First-principles data

With r2SCAN meta-GGA, we obtain for niobium dioxide fluoride (space group Cc, monoclinic) (remark: signs depend on the cell's orientation) a second-harmonic coefficient (d11) of 23.0 pm/V, a second-harmonic coefficient (d33) of 13.0 pm/V, a second-harmonic coefficient (d31) of 10.6 pm/V, a second-harmonic coefficient (d13) of 10.5 pm/V, a second-harmonic coefficient (d32) of 4.30 pm/V and a second-harmonic coefficient (d12) of 4.02 pm/V.

With DFT-LDA, we obtain for Y2SiBr2 (space group R-3m, rhombohedral) a bulk modulus of 32 GPa.

Calculations on cubic barium sulfide (100) on a cubic barium selenide (100) substrate with r2SCAN+rVV10 yield a work of separation of 0.919 J/m², a shortest distance across of 3.20 Å and an interface dipole of -0.331 eV.

Calculations on Bi2MnSnS6 (space group P4_2/nnm, tetragonal) with r2SCAN+rVV10 yield a largest atomic moment of 4.12 μB, a magnetisation of 0.00 T and a lead of parallel spins over the best other order of -12 meV per magnetic atom.

Calculations on Mn2Ga3 (space group P-3m1, trigonal) (-3.6% biaxial (0001) strain at constant perpendicular cell length) with DFT-LDA yield a density of states within about 0.2 eV of the Fermi level of 0.521 states/eV per atom, a spin polarisation near the Fermi level of 16.60 %, a largest spin moment on one atom of 1.269 μB, a magnetocrystalline anisotropy (positive for an easy axis) of 0.010 meV/atom, a magnetocrystalline anisotropy per volume (positive for an easy axis) of 0.128 MJ/m³ and an orbital moment of the most magnetic element of 0.030 μB.

With r2SCAN meta-GGA, we obtain for orthorhombic copper germanium selenide a permittivity at 633 nm (ε1) of 6.2 and a permittivity at 633 nm (ε2) of 5.4.

With r2SCAN meta-GGA, we obtain for ScPd4Ga3 (space group R-3m) a resistivity times mean free path along worst axis of 15.8 ×10⁻¹⁶ Ω m².

With r2SCAN+U, we obtain for CsVF3 (space group Pm-3m, cubic) a field gradient Vzz (Cs) of 0.00 ×10²¹ V/m², a field gradient Vzz (V) of 0.00 ×10²¹ V/m², a field gradient Vzz (F) of 8.50 ×10²¹ V/m² and a field gradient's asymmetry (F) of 0.00.

Calculations on the Na_i-Zr_Si complex in low quartz (silicon(IV) oxide) with HSE06 hybrid DFT yield a binding energy (positive if they attract) (Fermi level at the valence band's top) of 0.16 eV, a binding energy (positive if they attract) (Fermi level at mid-gap) of 0.16 eV and a binding energy (positive if they attract) (between neutral defects) of 1.08 eV.

Calculations on Y2MnO4(AsO4) (space group I-4m2, tetragonal) with r2SCAN+U yield a hole mass (in the ab plane) of 14 m_e and a hole mass (along c) of 20 m_e.

With r2SCAN meta-GGA, we obtain for Ni4Pt3 (space group R3, rhombohedral) a resistivity times mean free path along worst axis of 8.84 ×10⁻¹⁶ Ω m² and a spin polarisation of current of 31 %.

Calculations on AlGe3N5 (space group Pmn2_1, orthorhombic) with r2SCAN meta-GGA yield a magnetic moment of 0.0 μB/atom.

With r2SCAN meta-GGA, we obtain for Al5As3Se3 (space group Pmm2, orthorhombic) (at p = 0.5 GPa) a volume of 24 Å³/atom.

With r2SCAN meta-GGA, we obtain for UPu2S5 (space group Pnma, orthorhombic) a states at the Fermi level per eV per atom of its element (U 6d) of 0.047, a states at the Fermi level per eV per atom of its element (U 5f) of 0.57, a states at the Fermi level per eV per atom of its element (Pu 6d) of 0.068, a states at the Fermi level per eV per atom of its element (Pu 5f) of 0.89 and a states at the Fermi level per eV per atom of its element (S 3p) of 0.025.

With r2SCAN+rVV10, we obtain for CsKZn2Sb2 (space group P-3m1, trigonal) a hole mass (in the ab plane) of 0.24 m_e and a hole mass (along c) of 5.4 m_e.

With r2SCAN meta-GGA, we obtain for LaPtGa (space group P-6m2, hexagonal) a quadrupole coupling size (Ga) of 48.5 MHz and a highest NQR line (Ga) of 24.2 MHz.

With r2SCAN+rVV10, we obtain for C2H5AgN2O5 (space group P21/c) a gap slope with pressure of -50.6 meV/GPa, a computed gap slope with log volume of 1.54 eV, a computed least direct gap slope with log volume of 2.30 eV and a hydrostatic bulk modulus of 30.5 GPa.

Calculations on Ba2OS (space group Pmn21) with r2SCAN+rVV10 shifted to the HSE06 gap yield a refractive index at long wavelengths of 2.06, an electronic permittivity of 4.23, a refractive index at 589 nm of 2.13, a birefringence at long wavelengths of 0.027, a birefringence at 589 nm of 0.022 and a Abbe number of 18.

Calculations on a Cl_S center in Bi3In4S10 (space group P-1, triclinic) (2i, frac. coords. 0.38 0.46 0.67, growth conditions minimizing the defect's E_form) with r2SCAN with HSE06 band edges (remark: further charges may be stable) yield a formation energy with Fermi level at valence band top (charge +1) of -0.70 eV and a formation energy with Fermi level at valence band top (charge 0) of 0.88 eV.

Calculations on FeNb2O6 (space group Pbcn) with r2SCAN+U yield a density of 5.39 g/cm³.

Calculations on potassium Kurrol's salt (KPO3) (space group P2_1/c, monoclinic) with r2SCAN meta-GGA yield a bulk modulus of 29 GPa.

With HSE06 + spin-orbit coupling, we obtain for electrons in BaAg2Se2 (space group P-3m1) a Seebeck coefficient at 600 K (doping 1e+18 per cm³) of -354 μV/K, a Seebeck coefficient at 600 K (doping 1e+19 per cm³) of -171 μV/K and a Seebeck coefficient at 600 K (doping 1e+20 per cm³) of -54 μV/K.

With r2SCAN meta-GGA, we obtain for CsGdCr2O8 (space group P-3m1, trigonal) an energy above hull of 0.0 meV/atom, a cohesive energy of 5.26 eV/atom and a density of 3.60 g/cm³.

Calculations on La3RhGa3 (space group C2/m, monoclinic) with r2SCAN meta-GGA yield a states at the Fermi level per eV per atom of its element (La 5d) of 0.74, a states at the Fermi level per eV per atom of its element (La 4f) of 0.090, a states at the Fermi level per eV per atom of its element (Rh 4d) of 0.41, a states at the Fermi level per eV per atom of its element (Ga 4s) of 0.029 and a states at the Fermi level per eV per atom of its element (Ga 4p) of 0.54.